First-principles data

| compound | symmetry | functional | result |
|---|---|---|---|
| Mo6PtAg | Pm-3, no. 200 | BEEF-vdW | cell volume V 128.0 Å³; number of formula units Z 1 |
| ordered Hg0.5Zn0.5Se0.5S0.5 | P3m1, no. 156 | PBEsol | volume of the unit cell 95.17 Å³; number of atoms in the cell 4 |